Simulation summary

Crystal & Symmetry & Functional & Result \\
\hline
Mo$_{9}$Nb$_{4}$N$_{14}$ & P6$_{3}$/m, no. 176 & r²SCAN & modulus of rigidity 218.9 GPa; modulus of elasticity in tension 531 GPa \\
Y3ZrAg2 & P4/mmm & r²SCAN & modulus of rigidity 30.4 GPa; modulus of elasticity in tension 79.0 GPa; Poisson's ratio ν 0.30; density 6.30 g/cm3; B 65.0 GPa; universal anisotropy factor A$_{U}$ 0.17 \\